Computed values

compound; space group; functional; average volume per atom [Å³ per atom]
Ba5NiO2; P21/m; r2SCAN; 42.9
Tc3Co; P63/mmc; OFR2; 13.0